DFT results

compound; space group; functional; result
Y2I3; C2/m, #12; DFT-HSE06; calculated bandgap energy 0.95 eV
Sc4Os7Ge6; Im-3m, #229; DFT-r2SCAN; "imaginary dielectric function ε_2 (interband only) at 3 eV 17; imaginary dielectric function ε_2 (interband only) at 5 eV 9.7"